Simulation summary

With r2SCAN+rVV10, we obtain for triclinic AlSeCl7 in #1 a shear modulus of 7.7 GPa, a Young's modulus of 19.3 GPa, a Poisson ratio of 0.25, a density of 2.47 g/cm³, a hydrostatic bulk modulus of 12.7 GPa and a universal anisotropy index of 0.11.

Calculations on Be solute in Ag with r2SCAN yield a slope of the stacking-fault energy of -0.036 mJ/m² per at.%, a stacking-fault energy of the pure metal of 18.212 mJ/m² and a volume added per dissolved atom of -7.069 Å³.

Calculations on Zr2CoIr3Si4 in P-4m2 with r2SCAN yield an electrons per atom (filled shells, Zr 4d) of 3.0, a band centre from the Fermi level (filled shells, Zr 4d) of -2.39 eV, an electrons per atom (filled shells, Co 3d) of 8.0, a band centre from the Fermi level (filled shells, Co 3d) of -1.76 eV, an electrons per atom (filled shells, Ir 5d) of 8.1 and a band centre from the Fermi level (filled shells, Ir 5d) of -3.69 eV.

Calculations on a neutral Sr vacancy (V_Sr) (8-fold site) in tetragonal Sr5Si2As in #140 (supercell size: 32 atoms) with PBEsol (remark: doubtful: it relaxed to a cell whose proportions differ from the given one's by over 8%) yield a density of states within about 0.4 eV of the Fermi level of 0.470 states/eV per atom.

Calculations on KBiSTe in P21/m with HSE06 (remark: doubtful: a label or description may not fit the structure that was computed) yield a theoretical band gap of 1.69 eV.

With r2SCAN+U+rVV10, we obtain for monoclinic Li2MnUCl8 in #10 an energy above hull of 49 meV/atom, a density of 3.48 g/cm³ and a formation energy with spin-orbit coupling of -1.934 eV/atom.

Calculations on orthorhombic Li2BaSbH in #63 with r2SCAN shifted to the HSE06 gap yield a theoretical onset above band gap of 0.43 eV, an onset of direct absorption at 10 per μm of 2.40 eV, a direct absorption at 589 nm of 4.2 per μm and an efficiency of an ideal solar cell 0.5 μm thick by direct absorption of 21.0 %.

With HSE12s, we obtain for cubic TiRuIrAl in #216 a theoretical smallest direct gap of 1.097 eV.

With r2SCAN+rVV10, we obtain for rhombohedral Yb2PI in #166 a mean Bader charge (Yb) of 1.43 e, a mean Bader charge (P) of -1.98 e and a mean Bader charge (I) of -0.87 e.

Calculations on Be2Ge5N8 in Pnma with r2SCAN yield a theoretical band gap of 2.96 eV.

With r2SCAN+rVV10, we obtain for hexagonal zinc thioindate in #164 a bulk over shear modulus of 2.40, a longitudinal sound speed of 3.75 km/s, a transverse sound speed of 1.94 km/s, a mean sound speed of 2.17 km/s, a Debye temperature of 227 K and a minimum lattice thermal conductivity of 0.52 W/(m K).

With HSE06 with spin–orbit coupling, we obtain for monoclinic Ba2Bi2O2Se3 in #12 a undoped carriers of each sign (900 K) of 2.1e+16 per cm³.